ZnPd$_2$Sc$_2$ [Immm, no. 71] / r2SCAN / average volume per atom: 18 Å3/atom
Pt$_5$Cr [Cmmm, no. 65] / r2SCAN+rVV10 (remark: doubtful: it includes the strain energy of another functional's geometry) / E$_{form}$: -0.2 eV per atom
ScIr4Al3 [P4/mmm] / r2SCAN / dip position in the reflection spectrum: 640 nm / reflectivity at the dip wavelength: 41 %
ordered In$_{0.5}$Al$_{0.5}$Sb [I$\bar{4}$2d, no. 122], temperature: 300, bands: hse06, carriers: holes, doping: 19 / AMSET without the carriers' screening of phonons (r2SCAN's bands fitted to HSE06's, with spin-orbit coupling) / AMSET-calculated hole mobility μ$_h$ at 300 K: 343 cm²/(V s) / AMSET hole mobility along the second-best axis at 300 K: 336 cm²/(V s) / ratio of POP to total scattering rate for holes in the pristine crystal at T = 300 K: 87 % / inverse hole lifetime due to polar phonons in the impurity-free crystal at 300 K: 12.4 per ps / AMSET-calculated mobility at 300 K for a hole concentration of 10¹⁹ cm⁻³: 170 cm²/(V s) / p-type conductivity at p = 10¹⁹ cm⁻³ and 300 K (AMSET): 273 S/cm [expt.: In0.5Al0.5Sb (alloy, F-43m): hole mobility = 80 cm²/(V s) (298 K, p-type)]